According to HSE06+D3(BJ), Bi3SbTe6 in Cm, monoclinic (remark: doubtful: it includes the strain energy of another functional's geometry) has an energy of mixing from Sb2Te3 and Bi2Te3 in the P-3m1 structure of 1.345 meV/atom.